Hf₃Ge₂P (Immm) | DFT (r2SCAN) | density of states at the Fermi energy 0.33 per eV per atom